{"formula": "Ca2AuGa3", "sg": "Pmm2", "xc": "r²SCAN", "remark": "metallic, and in good metals electrons carry most of the heat", "bulk-to-shear modulus ratio": 1.52, "P-wave velocity VP [km/s]": 4.08, "vt [km/s]": 2.42, "mean sound speed [km/s]": 2.68, "θD [K]": 285, "κph,min [W/(m·K)]": 0.63}
{"formula": "intermetallic Ca5AuPb4", "sg": "P4/mmm", "xc": "r²SCAN", "average Bader charge of Ca [e]": 1.34, "average Bader charge of Au [e]": -1.46, "average Bader charge of Pb [e]": -1.31}
{"formula": "ordered Zr0.75Ti0.25N", "sg": "I4/mmm", "case": "(100) surface plane, t_film = 11.2 Å", "xc": "PET-OMat-S (machine-learned potential)", "surface energy [J m-2]": 1.1}
{"formula": "intermetallic CrFe4Ga", "sg": "Imma", "xc": "r²SCAN", "electric field gradient Vzz at Cr [×10²¹ V/m²]": -1.61, "(Vxx − Vyy)/Vzz at the Cr site": 0.45, "magnitude of e²qQ/h at the Cr site [MHz]": 5.85, "position of the highest-frequency peak in the chromium NQR spectrum [MHz]": 3.02, "electric field gradient Vzz at Ga [×10²¹ V/m²]": 1.93, "(Vxx − Vyy)/Vzz at the Ga site": 0.90}